Calculated properties

When Mg3Ir2Ag (P4/mmm) is calculated with DFT (r2SCAN), the unit cell volume is 94.16 Å³ and the number of atoms in the cell is 6.